Computed values

langasite-type Ba<sub>3</sub>O<sub>14</sub>P<sub>2</sub>TeZn<sub>3</sub> | DFT-HSE06 | high-frequency dielectric constant: 3.01 | refractive index n: 1.73 | birefringence Δn: 0.017 | reflectivity below the band gap: 0.072 | α<sub>el</sub>: 31.6 Å³ per formula unit
C<sub>20</sub>H<sub>18</sub>Br<sub>4</sub>Cl<sub>2</sub>I<sub>2</sub>N<sub>2</sub>O<sub>2</sub> (space group P-1, triclinic) | r2SCAN+rVV10 shifted to the HSE06 gap | index of refraction at 53° to the b-axis for a wavelength of 589 nm: 0.19 | index of refraction at 47° to the b-axis for a wavelength of 589 nm: 1.95 | refractive index at 589 nm at 31° to the c axis: 2.10
MnNi<sub>3</sub>P<sub>4</sub>Y<sub>2</sub> (space group P-4m2, tetragonal) | DFT-r2SCAN | Bader volume averaged over Y sites: 14.2 Å3 | Bader volume averaged over Mn sites: 11.6 Å3 | Bader volume averaged over Ni sites: 12.2 Å3 | Bader volume averaged over P sites: 17.5 Å3
CaO<sub>12</sub>S<sub>3</sub>Sn (space group R3c, rhombohedral) | DFT-r2SCAN | ab-plane hole mass: 22 m_e | m<sub>h</sub>* along c: 6.4 m_e
FeHfMgSc (space group P4mm, tetragonal) | DFT-r2SCAN | net magnetization: 0.2 μ_B/atom
CoFe<sub>3</sub>Pt<sub>2</sub> (space group P4/mmm, tetragonal) | MACE-MPA-0 (machine-learned potential) | elastic tensor component C<sub>44</sub>: 107.0 GPa | Poisson's ratio (Voigt–Reuss–Hill average): 0.321 | longitudinal sound speed in the polycrystalline material: 4.928 km s⁻¹ | transverse elastic wave velocity in the polycrystal: 2.529 km s⁻¹ | Debye temperature from elastic constants: 355.6 K
PdTi<sub>2</sub>V (space group P4<sub>2</sub>/mmc, tetragonal) | DFT-PBEsol | E<sub>form</sub>: -0.3 eV atom⁻¹
HgNa<sub>4</sub>P<sub>2</sub> (space group R-3m, rhombohedral), P-on-Hg antisite (P<sub>Hg</sub>), at the defect's most favorable μ limit | r2SCAN+rVV10 with HSE06 band edges | ΔE<sub>f</sub>(q = +1) with the Fermi energy at the VBM: 0.40 eV | ΔE<sub>f</sub>(q = 0) with the Fermi energy at the VBM: 0.85 eV | ΔE<sub>f</sub>(q = -1) with the Fermi energy at the VBM: 2.27 eV